* TlAlSiO<sub>4</sub> (space group Pnma), interstitial O (O<sub>i</sub>), at the chemical potential limit most favorable to the defect: r²SCAN with HSE06 band edges formation energy in the +1 charge state with the Fermi level at the valence band maximum 1.82 eV, formation energy in the 0 charge state with the Fermi level at the valence band maximum 2.87 eV, formation energy in the -1 charge state with the Fermi level at the valence band maximum 5.31 eV, formation energy in the -2 charge state with the Fermi level at the valence band maximum 7.96 eV
* AgIn<sub>2</sub>AsS<sub>2</sub> (space group I-4m2), antisite As on the S sublattice (AsS), at the chemical potential limit most favorable to the defect: r²SCAN+rVV10 with HSE06 band edges (remark: further charges may be stable) formation energy in the 0 charge state with the Fermi level at the valence band maximum 0.62 eV, formation energy in the -1 charge state with the Fermi level at the valence band maximum 1.46 eV
* Na2BeSiO4 (space group P21/c), Al on Si's site, in the growth that favours it most: r²SCAN with HSE06 band edges (remark: further charges may be stable) formation energy in the 0 charge state with the Fermi level at the valence band maximum 1.89 eV, formation energy in the -1 charge state with the Fermi level at the valence band maximum 3.47 eV
* Li<sub>2</sub>Ti<sub>6</sub>O<sub>13</sub> (space group C2/m), substitutional Mg on the Li site (MgLi), at the chemical potential limit most favorable to the defect: r²SCAN with HSE06 band edges (remark: further charges may be stable) formation energy in the +1 charge state with the Fermi level at the valence band maximum -3.07 eV
* BaAs<sub>2</sub> (space group Pc), substitutional O on the As site (OAs), 2a site (0.9, 0.35, 0.71), most favorable growth conditions for the defect: r²SCAN+rVV10 with HSE06 band edges formation energy in the +1 charge state with the Fermi level at the valence band maximum 1.32 eV, formation energy in the -1 charge state with the Fermi level at the valence band maximum 1.77 eV
* CaGeO<sub>3</sub> perovskite (space group Pnma), interstitial Ge (Ge<sub>i</sub>), at the chemical potential limit most favorable to the defect: r²SCAN with HSE06 band edges (remark: further charges may be stable) formation energy in the 0 charge state with the Fermi level at the valence band maximum 8.32 eV
* Cd<sub>2</sub>B<sub>2</sub>O<sub>5</sub> (space group P-1), substitutional Ge on the B site (GeB), Wyckoff position 2i (0.33, 0.33, 0.66), at the chemical potential limit that most favours the defect: r²SCAN with HSE06 band edges formation energy in the 0 charge state with the Fermi level at the valence band maximum 2.14 eV, formation energy in the -1 charge state with the Fermi level at the valence band maximum 4.99 eV
* AgCuCdSnSe<sub>4</sub> (space group I-4), substitutional F on the Se site (FSe), at the chemical potential limit most favorable to the defect: r²SCAN+rVV10 with HSE06 band edges (remark: further charges may be stable) formation energy in the +1 charge state with the Fermi level at the valence band maximum 0.88 eV, formation energy in the -1 charge state with the Fermi level at the valence band maximum 1.98 eV
* CuHgSCl (space group Pmma), vacancy on the Cl sublattice (VCl), 2e site at (0.25, 0, 0.06), most favorable growth conditions for the defect: r²SCAN+rVV10 with HSE06 band edges formation energy in the +1 charge state with the Fermi level at the valence band maximum 0.17 eV, formation energy in the -1 charge state with the Fermi level at the valence band maximum 2.15 eV
* zinc-blende AlAs (space group F-43m), Al on As's site, in the growth that favours it most: r²SCAN with HSE06 band edges formation energy in the +2 charge state with the Fermi level at the valence band maximum 2.19 eV, formation energy in the +1 charge state with the Fermi level at the valence band maximum 2.38 eV, formation energy in the 0 charge state with the Fermi level at the valence band maximum 3.10 eV, formation energy in the -1 charge state with the Fermi level at the valence band maximum 4.17 eV, formation energy in the -2 charge state with the Fermi level at the valence band maximum 6.00 eV
* MgHgCd<sub>2</sub>Se<sub>4</sub> (space group I-42m), substitutional Li on the Mg site (LiMg), at the chemical potential limit most favorable to the defect: r²SCAN+rVV10 with HSE06 band edges formation energy in the +1 charge state with the Fermi level at the valence band maximum 0.54 eV, formation energy in the -1 charge state with the Fermi level at the valence band maximum 1.20 eV
* Ti<sub>2</sub>Pd<sub>2</sub>AlSb (space group I-42d), substitutional As on the Sb site (AsSb), at the chemical potential limit most favorable to the defect: r²SCAN with HSE06 band edges formation energy in the 0 charge state with the Fermi level at the valence band maximum 1.40 eV
* CdSe (space group P6<sub>3</sub>mc), interstitial Cd (Cd<sub>i</sub>), at the chemical potential limit most favorable to the defect: r²SCAN+rVV10 with HSE06 band edges (remark: further charges may be stable) formation energy in the +2 charge state with the Fermi level at the valence band maximum -1.04 eV, formation energy in the +1 charge state with the Fermi level at the valence band maximum 0.44 eV, formation energy in the 0 charge state with the Fermi level at the valence band maximum 1.98 eV
* Pd(NO<sub>3</sub>)<sub>2</sub> (space group P2<sub>1</sub>/c), interstitial Li atom (Li<sub>i</sub>), reservoirs: phases into which the host would decompose: r²SCAN+rVV10 with HSE06 band edges (remark: further charges may be stable) formation energy in the +1 charge state with the Fermi level at the valence band maximum 0.83 eV, formation energy in the 0 charge state with the Fermi level at the valence band maximum 2.53 eV
* Li3AlN2 (space group Ia-3), interstitial N, in the growth that favours it most: r²SCAN with HSE06 band edges formation energy in the -3 charge state with the Fermi level at the valence band maximum 16.09 eV
* rocksalt PbSe (space group Fm-3m), interstitial Pb (Pb<sub>i</sub>), at the chemical potential limit most favorable to the defect: r²SCAN+rVV10 with HSE06 band edges (remark: further charges may be stable) formation energy in the +2 charge state with the Fermi level at the valence band maximum 1.18 eV, formation energy in the +1 charge state with the Fermi level at the valence band maximum 1.90 eV, formation energy in the 0 charge state with the Fermi level at the valence band maximum 2.62 eV
* cubic ZnSe, interstitial Ti atom (Ti<sub>i</sub>), at the chemical potential limit most favorable to the defect: r²SCAN with HSE06 band edges (remark: further charges may be stable) formation energy in the +2 charge state with the Fermi level at the valence band maximum -0.31 eV, formation energy in the +1 charge state with the Fermi level at the valence band maximum 1.10 eV
* CaTe<sub>2</sub>O<sub>5</sub> (space group P2<sub>1</sub>/c), substitutional N on the O site (NO), 4e site at (0.2, 0.52, 0.85), most favorable growth conditions for the defect: r²SCAN with HSE06 band edges formation energy in the +3 charge state with the Fermi level at the valence band maximum 1.15 eV, formation energy in the +2 charge state with the Fermi level at the valence band maximum 1.52 eV, formation energy in the +1 charge state with the Fermi level at the valence band maximum 2.65 eV, formation energy in the 0 charge state with the Fermi level at the valence band maximum 3.99 eV, formation energy in the -1 charge state with the Fermi level at the valence band maximum 5.52 eV
* AgCu2TaSe4 (space group P-42m), Cu on Ag's site, in the growth that favours it most: r²SCAN+rVV10 with HSE06 band edges formation energy in the 0 charge state with the Fermi level at the valence band maximum 0.12 eV